Computed values

* zinc-blende Si₀.₅Ge₀.₅, germanium divacancy (VGe–VGe), an ordered alloy: r²SCAN (remark: v_Ge–v_Ge(-1) can rearrange into a lower defect; v_Ge(0) can rearrange into a lower defect; v_Ge(-1) can rearrange into a lower defect) binding energy (positive if they attract) (v_Ge(-1) + v_Ge(0) → v_Ge–v_Ge(-1)) 1.53 eV
* In4 Ni1 Sr1 in Cmcm: r²SCAN plasma energy (a) 6.0 eV, plasma energy (b) 4.0 eV, plasma energy (c) 4.7 eV
* zinc-blende indium phosphide, Ar interstitial migration, net charge 0: HSE migration barrier (in all three dimensions) 1.03 eV
* Ag1 Cu6 Ge1 in P6̄m2: r²SCAN volume 12.6 Å³ per atom